First-principles data

r2SCAN predicts that Ti3B4 [No. 71] has a shear modulus of 226 GPa, a Young's modulus of 513 GPa, a Poisson ratio of 0.13, a density of 4.58 g/cm³, a hydrostatic bulk modulus of 232 GPa and a universal anisotropy index of 0.12. Experiment gives Ti3B4 (Immm) a density of 4.56 g/cm³ (orthorhombic, theoretical density).

r2SCAN gives Ba3Si4P6 [No. 11] a shear modulus of 34 GPa and a Young's modulus of 85.7 GPa.

r2SCAN gives Mn4Ga11 [No. 2] a shear modulus of 40.2 GPa, a Young's modulus of 102 GPa, a Poisson ratio of 0.27, a density of 7.10 g/cm³, a hydrostatic bulk modulus of 72.2 GPa and a universal anisotropy index of 0.47.

r2SCAN gives MnSbO4 [No. 14] a shear modulus of 92 GPa and a Young's modulus of 240 GPa.

r2SCAN predicts that PdPt2As [No. 63] has a shear modulus of 40 GPa and a Young's modulus of 113 GPa.

r2SCAN gives TaMn2Fe6 [No. 141] a shear modulus of 92 GPa and a Young's modulus of 234 GPa.

r2SCAN gives RuSi4P4 [No. 1] a shear modulus of 96 GPa and a Young's modulus of 231 GPa.

r2SCAN+rVV10 predicts that Sr2SiTe2Se2 [No. 11] has a shear modulus of 18.3 GPa, a Young's modulus of 46.6 GPa, a Poisson ratio of 0.27, a density of 4.84 g/cm³, a hydrostatic bulk modulus of 34.1 GPa and a universal anisotropy index of 0.77.

r2SCAN predicts that Sc4CNS2 [No. 10] has a shear modulus of 103 GPa, a Young's modulus of 247 GPa, a Poisson ratio of 0.21, a density of 3.80 g/cm³, a hydrostatic bulk modulus of 140 GPa and a universal anisotropy index of 0.05.

r2SCAN gives Ta2Ni4Zn3 [P-3m1] a shear modulus of 43.6 GPa, a Young's modulus of 121 GPa, a Poisson ratio of 0.39, a density of 11.3 g/cm³, a hydrostatic bulk modulus of 191 GPa and a universal anisotropy index of 10.

r2SCAN predicts that L21 Ir2MnGa has a shear modulus of 92.9 GPa, a Young's modulus of 247 GPa, a Poisson ratio of 0.33, a density of 15.2 g/cm³, a hydrostatic bulk modulus of 238 GPa and a universal anisotropy index of 1.2.

r2SCAN predicts that WRuIr2 [Cmcm] has a shear modulus of 224 GPa, a Young's modulus of 558 GPa, a Poisson ratio of 0.25, a density of 19.5 g/cm³, a hydrostatic bulk modulus of 371 GPa and a universal anisotropy index of 0.07.